DFT results

Crystal; Space group; Theory; Remark; Result
Mg2Cd3Se5; No. 166; optB88-vdW; -; "unit cell volume (hexagonal axes) 673.3 Å³; number of formula units Z 3; volume per atom 22.44 Å³"
Ni9ZnSn2; No. 123; r2SCAN; -; "volume of the unit cell 144.6 Å³; number of atoms in the cell 12"
rock-salt NaCl; Fm-3m; HSE06; -; "unit cell volume 181.0 Å³; number of atoms in the cell 8"
Ag3VSe4; No. 215; AM05+U; -; "conventional cell volume 226.8 Å³; number of atoms in the cell 8"
NaAgTa2O6; No. 148; r2SCAN; -; cell volume (hexagonal axes, Z = 6) 792.6 Å³
In2CO; P4/mmm; MACE-MPA-0 (machine-learned potential); -; unit cell volume (Z = 1) 54.78 Å³
indium monosulfide; No. 187; LDA; -; "volume of the conventional unit cell 199.8 Å³; number of atoms in the cell 8"
BaTiO3; R-3; SOGGA; -; unit cell volume (hexagonal axes, 30 atoms) 417.8 Å³
V2Mo4TlO17; No. 164; PBE+U; -; "unit cell volume 374.9 Å³; number of atoms in the cell 24; volume per atom 15.62 Å³"
Lu2GaScO6; No. 187; LDA; -; cell volume V (10 atoms) 121.3 Å³
Ba2AgF6; No. 139; r2SCAN+rVV10; -; "unit cell volume 285.3 Å³; number of atoms in the cell 18"
Nb3Rh; No. 63; r2SCAN+SOC; -; conventional cell volume (16 atoms) 268.3 Å³
Cs2SnBr2I4; No. 44; PBE; -; "volume of the conventional unit cell 828.6 Å³; number of atoms in the cell 18; volume per atom 46.03 Å³"
Pd4Pt11Hg2Bi12Te2; No. 166; r2SCAN+rVV10; -; "unit cell volume (hexagonal axes) 2081 Å³; number of atoms in the cell 93"
HfWC2; P-3m1; SevenNet-l3i5 (machine-learned potential); -; "unit-cell volume (Z = 1) 47.32 Å³; volume per atom 11.83 Å³"
BaSn3O4; No. 190; r2SCANh; -; volume of the conventional unit cell (Z = 2) 310.7 Å³
RbAlBr4; No. 88; r2SCAN; -; "conventional cell volume 875.5 Å³; number of formula units Z 4"
NdCu3Fe4O12; Im-3; r2SCAN+U; -; "unit cell volume 405.6 Å³; number of formula units Z 2"
SiSn; No. 186; SevenNet-l3i5 (machine-learned potential); -; "unit cell volume 112.9 Å³; number of atoms in the cell 4"
LuScZnIn; I4/mmm; PBEsol; -; "conventional cell volume 333.8 Å³; number of formula units Z 4"
PbTiTeO6; No. 149; PBEsol; -; "cell volume V 125.9 Å³; number of atoms in the cell 9"
La2AsSe; No. 123; r2SCAN+D3(BJ); -; "unit-cell volume (Z = 1) 114.5 Å³; volume per atom 28.62 Å³"
LiMg3NbO6; No. 5; r2SCAN+rVV10; -; cell volume V (Z = 2) 221.1 Å³
In4AlN2As3; No. 8; MACE-MPA-0 (machine-learned potential); doubtful; "unit cell volume 449.1 Å³; number of atoms in the cell 20"